AFQMC on cohesion (with the RPA's size correction) gives Al<sub>3</sub>SbAs<sub>2</sub> (Imm2) a cohesive energy from auxiliary-field quantum Monte Carlo of 3.75 eV atom⁻¹ and a correlation fraction of the cohesive energy (E<sub>coh</sub>^corr/E<sub>coh</sub>) of 43 %.
rev-vdW-DF2 predicts that Ta<sub>2</sub>MoSe<sub>2</sub>Te<sub>4</sub> (P3m1) has an atomic volume of 25.4 A^3/atom.
r2SCAN with HSE06 band edges gives the point defect V<sub>Au</sub> in BaAuSF (Cmme) (at the chemical potential limit most favorable to the defect) a formation energy (charge +1, Fermi level at VBM) of 1.62 eV, a formation energy (charge 0, Fermi level at VBM) of 0.92 eV and a formation energy (charge -1, Fermi level at VBM) of 0.97 eV.
r2SCAN+U+rVV10 predicts that MoBr<sub>3</sub>Cl (C2/m) has a formation energy per atom of -0.72 eV atom⁻¹.
MS-PBEl predicts that YRu2P2 (I4/mmm) has a theoretical VBM–CBM gap of 0.00 eV.
PET-OMat-S (machine-learned potential) predicts that ScAgGa (P-62m) has a formation energy per atom of -0.40 eV atom⁻¹.
DD-RSH-CAM+SOC gives ordered Ba<sub>0.75</sub>Ca<sub>0.25</sub>Te (Cmmm) a theoretical minimum direct band gap of 2.389 eV.
a learned potential predicts that amorphous Si56Ta29Sc15 oxide has a mass per unit volume of 3.861 g cm⁻³, an atomic number density ρ<sub>0</sub> of 66.037 atoms/nm³ and an average coordination number of the cations of 4.573.
r2SCAN+rVV10 gives Ba<sub>2</sub>Cd<sub>3</sub>Bi<sub>4</sub> (Cmce) a Ba 5d projected DOS at the Fermi level (states/eV per Ba atom) of 0.17, a Cd 4d projected DOS at the Fermi level (states/eV per Cd atom) of 0.011, a Bi 6s projected DOS at the Fermi level (states/eV per Bi atom) of 0.014 and a Bi 6p projected DOS at the Fermi level (states/eV per Bi atom) of 0.56.
an optimally tuned hybrid (PBE-based) predicts that Mg2HfTiN4 (C2) has a tuned short-range exact-exchange admixture of 17.5 % and a spread of the Wannier function used for tuning of 1.71 Å².
r2SCAN+rVV10 predicts that Ba<sub>2</sub>(CN<sub>2</sub>)BrCl (Cm) has an effective hole mass along a direction tilted 3° from the normal to the b–c plane of 7.6 m0, a hole effective mass along the b axis of 8.4 m0 and a hole mass 3° off the c-axis of 36 m0.
DFT-PBEsol gives YAgPb2S4 (P2/m) an atomic volume of 23.0 A^3/atom.
hybrid DFT (HSE06) predicts that Na<sub>3</sub>GaSe<sub>3</sub> (P2<sub>1</sub>/c) has a theoretical smallest direct band-gap energy E<sub>g</sub>,dir of 3.28 eV and a theoretical fundamental gap including spin–orbit effects of 3.19 eV.
r2SCAN+U+rVV10 gives FeC<sub>4</sub>O<sub>4</sub>·2H<sub>2</sub>O (R-3) a logarithmic volume derivative of the magnetic moment of -0.06 and a bulk modulus of 38.4 GPa.
DFT-PBEsol predicts that Ru<sub>2</sub>ZnAl<sub>3</sub> (P4/mmm) (remark: without LO-TO splitting) has a highest phonon wavenumber at q = 0 (without LO–TO splitting) of 428 1/cm.
DFT (r2SCAN) predicts that Mg<sub>2</sub>Rh<sub>4</sub>Pt<sub>2</sub>B (I4/mmm) has a boron electric field gradient (V<sub>zz</sub>) of 0.19 ×10²¹ V/m², a η<sub>Q</sub>(B) of 0.00, a size of the B NMR quadrupolar coupling C<sub>Q</sub> of 0.187 MHz and a highest-frequency B NQR line of 0.094 MHz.
DFT (r2SCAN) predicts that Ca<sub>3</sub>Zn<sub>6</sub>Ga<sub>5</sub> (Pmmn) has a ρλ along the worst axis of 27.3 ×10⁻¹⁶ Ω m².
r2SCAN + SOC gives free holes in LiYbBi (Pnma) (remark: The undoped crystal's own electrons and holes change the coefficient by 10 μV/K or more up to 10²¹ per cm³ at 300 K, up to 10²¹ at 600 K and up to 10²¹ at 900 K, and the second set's often at heavier doping and lower temperature too. Those values, of which some even have their sign reversed, hang on the overlap, and on giving electrons and holes the same relaxation time. r2SCAN can close a real gap; The holes are so heavy that they may hop rather than move in bands, which the calculation assumes) a thermopower at 300 K for a doping level of 1e+18 cm⁻³ of -71 uV/K, a thermopower at 300 K for a doping level of 1e+19 cm⁻³ of -72 uV/K, a thermopower at 300 K for a doping level of 1e+20 cm⁻³ of -73 uV/K and a thermopower at 300 K for a doping level of 1e+21 cm⁻³ of -83 uV/K.
HSE12s gives Zr<sub>2</sub>SnPt (Amm2) (superlattice period 1 + 1) a theoretical VBM–CBM gap of 0.00 eV.
DFT (r2SCAN) predicts that Bi<sub>2</sub>Cu<sub>2</sub>O<sub>2</sub>SeS (P4mm) has a bulk modulus B of 88 GPa.
DFT (r2SCAN) gives Ca<sub>3</sub>(BO<sub>3</sub>)<sub>2</sub> (R-3c) a theoretical density of 3.12 g cm⁻³, an energy relative to the most stable decomposition products of -52 meV atom⁻¹ and an energy of cohesion of 6.39 eV atom⁻¹. Measurements on Ca3(BO3)2 (R-3c) find a density of 3.11 g/cm³ (takedaite, calculated from cell, X-ray).
r2SCAN+rVV10 gives Ba3SrAs3 (P213) an avg. Bader charge (Ba) of 1.26 e, an avg. Bader charge (Sr) of 1.40 e and an avg. Bader charge (As) of -1.72 e.
DFT (r2SCAN) predicts that Ba<sub>3</sub>Si<sub>4</sub>P<sub>6</sub>(001) surface (P2<sub>1</sub>/m) (terminated by 2 P over Ba, from the bulk band edges) has a surface electron affinity (EA) of 3.69 eV.
DFT (r2SCAN) predicts that Na<sub>2</sub>Cu<sub>2</sub>Si<sub>4</sub>O<sub>11</sub>·2H<sub>2</sub>O (P-1) has a theoretical smallest direct band-gap energy E<sub>g</sub>,dir of 2.02 eV.